Task: estimate the DFT (PBEsol) result for a rhodium-for-niobium substitution (RhNb) in L12 Ru<sub>3</sub>Nb (Pm-3m) (sublattice concentration 1/8).
Answer: N(E) within ~0.4 eV of E<sub>F</sub> 1.062 states/eV per atom

Task: estimate the DFT (r2SCAN) result for Na3Ba2B6O12F (P63/m).
Answer: bandgap (r2SCAN, SOC not included) 5.31 eV